Computed values

Calculations on a Ta-for-Te substitution in β-tellurium trioxide (on 1 of 8 sublattice sites) with r²SCAN+D3(BJ) yield a total spin moment m<sub>s</sub> of the cell of 1 Bohr magnetons and a maximum local spin moment of 0.056 Bohr magnetons. Calculations on Cl substituting for Se in BeAg2SnSe4 in I-4 (1 in 16) with r²SCAN+D3(BJ)-ATM yield a total spin moment m<sub>s</sub> of the cell of 1 Bohr magnetons and a maximum local spin moment of 0.199 Bohr magnetons. With r²SCAN+rVV10, we obtain for a Lu-for-Nb substitution in indium niobate (InNbO<sub>4</sub>) in P2/c (12.5% Lu doping) a total spin moment m<sub>s</sub> of the cell of 2 Bohr magnetons and a maximum local spin moment of 0.728 Bohr magnetons. Calculations on a Pd-for-W substitution in tungsten(VI) oxide (WO<sub>3</sub>) in P-42<sub>1</sub>m (on 1 of 8 sublattice sites) with optB88-vdW (remark: doubtful: the moment doesn't fit the electron count, so bands are partly filled on this k-mesh) yield a total spin moment m<sub>s</sub> of the cell of 1.816 Bohr magnetons and a maximum local spin moment of 0.642 Bohr magnetons.